DFT results

| formula | symmetry | functional | remark | net moment per formula unit [μB] |
|---|---|---|---|---|
| Cs2RbBiCl6 | Fm-3m | r²SCAN+rVV10 | - | 0.00 |
| Li3AgSn | R3m | r²SCAN+rVV10 | - | 0.00 |
| RhBiS | P2_13 | r²SCAN+rVV10 | - | 0.00 |
| perovskite lanthanum scandate | - | r2SCAN | - | 0.00 |
| CsCl-type zirconium cobalt | - | PBEsol | not the ground state | 0.47 |
| Ge3Nb3O14 | P-1 | r2SCAN | - | 0.00 |
| Pa3NbSb5 | P63/mcm | r²SCAN+rVV10 | - | 3.37 |
| Mn4P2O9 | Pnma | HSE06 | another spin order may be lower | 20.00 |